Simulation summary

r²SCAN+U gives CoMgTl$_{2}$F$_{6}$ [#225] an E$_{hull}$ of 1 meV/atom, a crystal density of 7.26 g/cm^3 and a formation energy per atom including spin-orbit coupling of -2.606 eV atom⁻¹.

r²SCAN+U+rVV10 predicts that MnBr$_{4}$ [#13] has a net magnetization of 0.6 μB per atom.

r²SCAN+rVV10 and r²SCAN predicts that Al$_{2}$Te$_{5}$ [#87] has a dimensionless Fröhlich coupling strength for electrons of 0.908, an e⁻ polaron binding energy of 20 meV and an average LO phonon energy of 22 meV.

DFT-r2SCAN gives a (210)-oriented cubic Ti$_{3}$Zn$_{2}$O$_{8}$ surface (O termination above Zn and TiO$_{3}$) an offset of occupied surface levels above the VB edge of 0.56 eV and a mean tensile surface stress (τ$_{11}$ + τ$_{22}$)/2 of -0.1 N/m.

DFT-r2SCAN gives Np$_{2}$RbF$_{7}$ [#65] an E$_{hull}$ of 128 meV/atom, a cohesion energy of 5.41 eV atom⁻¹ and a crystal density of 5.71 g/cm^3.

MACE-MPA-0 (machine-learned potential) predicts that Zn$_{3}$NiY$_{2}$ [#25] (remark: without LO-TO splitting) has a highest phonon wavenumber at q = 0 (without LO–TO splitting) of 181 cm^-1.

r²SCAN+rVV10 predicts that InYTeSe [#160] has a vibrational Helmholtz energy A$_{vib}$ at 50 K of 17 meV/atom, a vibrational Helmholtz energy A$_{vib}$ at 100 K of 9 meV/atom, a vibrational Helmholtz energy A$_{vib}$ at 200 K of -22 meV/atom, a vibrational Helmholtz energy A$_{vib}$ at 298 K of -65 meV/atom, a vibrational Helmholtz energy A$_{vib}$ at 600 K of -241 meV/atom and a vibrational Helmholtz energy A$_{vib}$ at 1000 K of -533 meV/atom.

MPB, on r²SCAN with the gap of HSE06 gives Mo$_{2}$K$_{2}$O$_{7}$ [#2] a min. wavelength for anomalous dispersion (negative β$_{2}$) in a waveguide of 726 nm.

PET-OMAD-S (machine-learned potential) predicts that GaHgS$_{2}$ [#140] has a lowest zone-center optical phonon frequency (negative if imaginary) of -98.94 cm^-1.

DFT-r2SCAN predicts that Zn$_{2}$IrCa [#63] has a reflectivity at 450 nm of 60 %, a reflectivity at 550 nm of 63 %, a reflectivity at 633 nm of 61 % and a reflectivity at 650 nm of 60 %.

HSE06 + SOC gives holes in hexagonal ZrO [P-62m] a thermopower at 600 K for a doping level of 1e+18 cm⁻³ of -21 μV/K, a thermopower at 600 K for a doping level of 1e+19 cm⁻³ of -10 μV/K, a thermopower at 600 K for a doping level of 1e+20 cm⁻³ of 71 μV/K and a thermopower at 600 K for a doping level of 1e+21 cm⁻³ of 55 μV/K.

r²SCAN+U+rVV10 predicts that In2CrZr2S6 [C2/m] (remark: has imaginary modes; without LO-TO splitting) has a highest phonon wavenumber at q = 0 (without LO–TO splitting) of 322 cm^-1.

DFT-r2SCAN gives Ir$_{2}$MoTi$_{3}$ [#65] a Ti 3d contribution to N(E$_{F}$) in states per eV per Ti atom of 0.33, a Mo 4d contribution to N(E$_{F}$) in states per eV per Mo atom of 0.30 and an Ir 5d contribution to N(E$_{F}$) in states per eV per Ir atom of 0.28.

r²SCAN+rVV10 predicts that RbAg2NbSe4 [Ama2] has a modulus of the niobium nuclear quadrupole coupling e²Qq/h of 12.1 MHz and a highest Nb NQR frequency of 2.02 MHz.

r²SCAN+rVV10 with HSE06 band edges predicts that V$_\text{As}$ in MgCa$_{2}$As$_{2}$ [#36] (4a (0, 0.18, 0.75)) has a number of unpaired electrons in the +2 charge state of 1, a number of unpaired electrons in the +1 charge state of 0.00, a number of unpaired electrons in the 0 charge state of 1 and a number of unpaired electrons in the -1 charge state of 2.

DFT-r2SCAN predicts that Ga$_{3}$Pd$_{2}$Y [#191] has a maximum phonon frequency ω$_{max}$ at the Gamma point (no NAC) of 272 cm^-1, a lowest optical phonon frequency of 40 cm^-1 and an Y vibrational wavenumber (in phase with its own images) of 125 cm^-1.

DFT-r2SCAN gives SnInCa$_{2}$ [#123] a reflectivity at 450 nm of 44 %, a reflectivity at 550 nm of 57 %, a reflectivity at 633 nm of 64 % and a reflectivity at 650 nm of 65 %.

DFT-HSE06 gives YSiBO$_{5}$ [#144] a computed electronic band gap of 7.2 eV.

DFT-HSE06 predicts that Cu$_{2}$NiSc$_{3}$ [#65] has a D(E) averaged from about 0.2 eV below to about 0.2 eV above E$_{F}$ of 0.497 states/eV per atom.

r²SCAN with HSE06 band edges predicts that Mg$_\text{i}$ in CdMgO$_{2}$ [#8] (in the growth regime where the defect forms most readily) (remark: further charges may be stable) has a formation energy with the Fermi level at midgap of 0.70 eV.

r²SCAN+D4 predicts that CuAl$_{2}$O$_{4}$H [#8] has a formation energy of -2.3 eV atom⁻¹.

DFT-r2SCAN predicts that Ni$_{3}$Pd [#44] (AFM stacking of FM (100) layers) (remark: doubtful: it includes the strain energy of another functional's geometry) has an energy with respect to the ferromagnetically initialized state of 96.14 meV per Ni atom.

r²SCAN+U predicts that Na2CeUCl8 [P2/m] has a depth of the other spin channel's band edge below the valence band maximum of 2.91 eV and an opposite-spin CBM relative to the overall CBM of 0.86 eV.

DFT-r2SCAN predicts that YB$_{2}$C$_{2}$ [#127] has a ħΩ_p of 5.2 eV, an rms electron speed at E$_{F}$ of 0.77 ×10⁶ m/s, a logarithmic average phonon frequency ω$_{log}$ of 39 meV, a root-mean-square phonon energy ħω_2 weighted by electron–phonon coupling of 54 meV, a λ⟨ω²⟩ of 1500 meV² and a phonon energy at which the cumulative electron-phonon coupling λ(ω) reaches half its total of 35 meV.